DFT results

crystal & symmetry & functional & result \\
\hline
monoclinic NiP₂ & - & BLYP & cell volume V (Z = 4) 193.4 Å³ \\
CeRh₂As₂ & P4/nmm & GGA-PBE & cell volume V 183.1 Å³; number of formula units Z 2 \\
Tl₂TeCl₆ & R3̄ & r²SCAN+rVV10 & cell volume V (hexagonal axes) 754.1 Å³; number of formula units Z 3; volume per atom 27.93 Å³ \\
SrY₂F₈ & C2/m & r²SCAN & cell volume V (Z = 2) 281.4 Å³ \\
KBS₂O₈ & P1 & r²SCAN & cell volume V (Z = 1) 157.2 Å³ \\
MgZrFeGe₂ & C2/m & r²SCAN+rVV10 & cell volume V 329.0 Å³; number of formula units Z 4; volume per atom 16.45 Å³ \\
BiSbTe₃ & R3m & PBE+D3(BJ) & cell volume V (hexagonal axes) 485.1 Å³; number of atoms in the cell 15 \\
NbWS₄ & P6̄m2 & PBE+D3(BJ) & cell volume V 108.0 Å³; number of atoms in the cell 6 \\
MoReTe₄ & P6̄m2 & rVV10 & cell volume V 161.0 Å³; number of atoms in the cell 6; volume per atom 26.83 Å³ \\
Cu₂ZnZrSe₄ & I4̄2m & PET-OMat-S (machine-learned potential) & cell volume V (16 atoms) 378.0 Å³; volume per atom 23.63 Å³ \\
V₂RhPt & Cmmm & TM & cell volume V 109.2 Å³; number of atoms in the cell 8 \\
MoMn₃AlAs₄ & Ama2 & r²SCAN+rVV10 & cell volume V 646.9 Å³; number of formula units Z 4; volume per atom 17.97 Å³ \\
HgGeTe & P3m1 & r²SCAN+rVV10 & cell volume V (3 atoms) 81.06 Å³ \\
Hg4Zn2Se3Te3 & Pm & GGA-PBEsol & cell volume V 352.6 Å³; number of formula units Z 1 \\
Zn3Cu & I4/mmm & r²SCAN & cell volume V 104.7 Å³; number of formula units Z 2; volume per atom 13.09 Å³ \\
Zr₂Co₂In & P4/mbm & PET-OMat-S (machine-learned potential) & cell volume V 170.9 Å³; number of formula units Z 2 \\